{"formula": "Ba₂TiOF₆", "sg": "Cc", "xc": "PBE", "unit cell volume [Å³]": 640.0, "number of atoms in the cell": 40}
{"formula": "ScPd2Zn", "sg": "Fm-3m", "xc": "r2SCAN", "unit cell volume (16 atoms) [Å³]": 252.0}
{"formula": "PdSeS", "sg": "Pca21", "xc": "PBEsol", "unit cell volume [Å³]": 235.7, "number of atoms in the cell": 12, "volume per atom [Å³]": 19.64}
{"formula": "Ba₄SrO₅", "sg": "R-3m", "xc": "r2SCANh", "unit cell volume (hexagonal axes, 30 atoms) [Å³]": 609.9}
{"formula": "Ta₂Cu", "sg": "P2₁/m", "xc": "PET-MAD-S 1.6 (machine-learned potential)", "unit cell volume (6 atoms) [Å³]": 95.55, "volume per atom [Å³]": 15.92}
{"formula": "MgZn2-type ThMn₂", "xc": "r2SCAN", "unit cell volume (Z = 4) [Å³]": 245.4}
{"formula": "fluorite-type purple plague", "xc": "optB88-vdW", "unit cell volume (Z = 4) [Å³]": 221.7}
{"formula": "ZrPdSn", "sg": "Pnma", "xc": "r2SCAN", "remark": "doubtful: it relaxed to a cell whose proportions differ from the given one's by over 8%", "unit cell volume (Z = 4) [Å³]": 238.1}
{"formula": "Y₂PdGe", "sg": "P2₁/m", "xc": "r2SCAN+rVV10", "unit cell volume [Å³]": 182.0, "number of atoms in the cell": 8}
{"formula": "ScZrBS2", "sg": "P3m1", "xc": "r2SCAN", "unit cell volume (5 atoms) [Å³]": 100.5, "volume per atom [Å³]": 20.09}
{"formula": "Ta₂IrNiSi₄", "sg": "Pm", "xc": "MACE-MPA-0 (machine-learned potential)", "remark": "doubtful: it relaxed to a cell whose proportions differ from the given one's by over 8%", "unit cell volume [Å³]": 116.4, "number of formula units Z": 1}
{"formula": "CuYSn", "sg": "P6₃mc", "xc": "HISS", "unit cell volume (6 atoms) [Å³]": 129.4, "volume per atom [Å³]": 21.56}